Calculated properties

We ran r2SCAN+U on rhombohedral Sr3YFeO6 in #167 (at 300 K) and found that its single-grain lattice thermal conductivity κl (a axis, 100 nm grain) is 3.0 W/m-K, its intragrain lattice thermal conductivity along b for a grain size of 100 nm is 3.0 W/m-K and its c-axis κph within one 100 nm crystallite is 5.9 W/m-K.